Compound & Space group & Method & Unit cell volume (6 atoms) [Å³] \\
\hline
Ta$_{3}$W$_{2}$Co intermetallic & P4/mmm & r²SCAN & 95.74 \\